DFT results

Crystal & Space group & Method & Result \\
\hline
Ca$_{3}$Ga$_{4}$O$_{9}$ & Cmm2 & DFT (r2SCAN) & ferroelectric switching barrier (upper bound) 206 meV atom⁻¹; polar well depth ΔE per atom (upper bound) 68.8 meV atom⁻¹; upper bound on the ideal switching field 598 MV/cm; energy of the nonpolar reference structure relative to the polar phase 68.8 meV atom⁻¹ \\
K$_{6}$CoSe$_{4}$ & P6$_{3}$mc & r²SCAN+rVV10 & ferroelectric switching barrier (upper bound) 70.5 meV atom⁻¹; polar well depth ΔE per atom (upper bound) 70.5 meV atom⁻¹; energy of the nonpolar reference structure relative to the polar phase 70.5 meV atom⁻¹ \\